Computed values

[r2SCAN meta-GGA] Ga1 O36 Ti17 (Cmmm): net magnetic moment = 0.00 μB/formula unit
[DFT-LDA] Bi2 Cd2 Rb1 (P-3m1): total magnetic moment = 0.00 μB/formula unit
[r²SCAN+rVV10] Ta3Se7 (P-3): total spin moment = 0.00 μB/formula unit
[r²SCAN+rVV10] Rb2Sn(OH)6 (R-3): total magnetic moment = 0.00 μB per formula unit
[HSE06 hybrid DFT] Al3 In1 P4 (Pm): magnetic moment = 0.00 μB/formula unit
[r2SCAN meta-GGA] NiMn2NbO8 (C2/c) (remark: another spin order may be lower): net moment per formula unit = 7.00 μB
[WC] FeNi3 (Fm-3m) (remark: another spin order may be lower): total spin moment per formula unit = 4.43 μB
[r2SCAN meta-GGA] Cu1 Sb2 Ti5 (I4/mcm): net magnetic moment = 0.00 μB per formula unit
[r²SCAN+rVV10] O3 Sb1 V1 (Pnma): magnetic moment = 2.0 μB per formula unit
[r2SCAN meta-GGA] Mg1 Mn1 Pt1 Rh1 (F-43m): net moment = 4.6 μB/formula unit
[BEEF-vdW] Co4 Rh1 Ti5 (P4/mmm) (remark: other calculations of this phase find no net moment): total spin moment = 3.08 μB/formula unit
[MS-B86bl] Sc3RuCo2Ga3 (P-62m) (remark: doubtful; another spin order may be lower): magnetic moment = 1.10 μB per formula unit
[r²SCAN+U] Sc2V7O10 (P1): total spin moment per formula unit = 0.00 μB
[r2SCAN meta-GGA] Cl6 Cs2 In1 Na1 (Fm-3m): magnetic moment = 0.00 μB/formula unit
[r²SCAN+rVV10] Ge2 Sb1 Sn1 (P63/mmc): net magnetic moment = 0.00 μB per formula unit
[DFT (PBEsol)] F18 Os2 Ru1 Zn3 (P3) (remark: another spin order may be lower): total magnetic moment = 6.0 μB/formula unit
[r2SCAN meta-GGA] K1 O2 Tl1 (R-3m): total spin moment per formula unit = 0.00 μB
[r2SCAN meta-GGA] Co1 Ir1 Ti2 (Fm-3m): total magnetic moment = 1.69 μB per formula unit
[DFT (PBEsol)] Ca1 Ir1 Mn1 O4 (P2/m) (remark: another spin order may be lower): net magnetic moment = 4.00 μB/formula unit
[r2SCAN meta-GGA] Cu1 Ge1 In2 O6 (Amm2) (remark: the magnetic order is undecided): net magnetic moment = 0.33 μB/formula unit
[r²SCAN+U+rVV10] Al1 F6 Mo1 (R32): net moment per formula unit = 0.00 μB
[r²SCAN+rVV10] Ca3N (P63/mcm): total magnetic moment = 0.00 μB per formula unit
[r²SCAN0] pyrite-type NiSe2 (Pa-3) (remark: in its own antiferromagnetic order): total magnetic moment = 0.00 μB/formula unit
[r²SCAN+rVV10] zinc-blende BeS (F-43m): magnetic moment = 0.00 μB/formula unit